Task: estimate the DFT (r2SCAN) result for Ti4Cd3 intermetallic (space group I4/mmm, No. 139).
Answer: net magnetic moment μ 0.00 Bohr magnetons per atom

Q: What does DFT (r2SCAN) give for iron tantalum sulfide (FeTa2S6) (space group Cm, No. 8)?
A: The net magnetic moment μ is 0.00 Bohr magnetons per atom.

Task: estimate the DFT (r2SCAN) result for Eu(BF4)2 (space group C2/m, No. 12).
Answer: net magnetic moment μ 0.64 Bohr magnetons per atom

Task: estimate the HSE06+D3 result for calcium magnesium hydride (Ca2MgH6) (space group P-3m1, No. 164).
Answer: net magnetic moment μ 0.00 Bohr magnetons per atom

Task: estimate the DFT (r2SCAN) result for Hf2Mn intermetallic (space group C2/m, No. 12).
Answer: net magnetic moment μ 0.00 Bohr magnetons per atom

Q: What does DFT (r2SCAN) give for Mg4Ag5In intermetallic (space group R-3m, No. 166)?
A: The net magnetic moment μ is 0.00 Bohr magnetons per atom.

Q: What does DFT (r2SCAN) give for cobalt carbide (Co2C) (space group Pnnm, No. 58)?
A: The net magnetic moment μ is 0.00 Bohr magnetons per atom.

Q: What does DFT (r2SCAN) give for Y2FeNiAl4 intermetallic (space group Amm2, No. 38)?
A: The net magnetic moment μ is 0.00 Bohr magnetons per atom.

Q: What does r2SCAN+D3(BJ) give for VSn2Se6 (space group C2/m)?
A: The net magnetic moment μ is 0.13 Bohr magnetons per atom.

Q: What does DFT (r2SCAN) give for sodium barium palladium oxide (Na2Ba3Pd4O8) (space group Pm, No. 6)?
A: The net magnetic moment μ is 0.00 Bohr magnetons per atom.

Task: estimate the r2SCAN+U result for cadmium manganese indium oxide (CdMnIn4O8) (space group F-43m, No. 216).
Answer: net magnetic moment μ 0.00 Bohr magnetons per atom

Q: What does r2SCAN+U give for Be15FeO16 (space group Cm)?
A: The net magnetic moment μ is 0.00 Bohr magnetons per atom.